With PBEsol, we obtain for Na<sub>6</sub>In<sub>2</sub>As<sub>3</sub>P (Cm, monoclinic) a unit cell volume of 606.2 Å³ and a number of formula units Z of 2.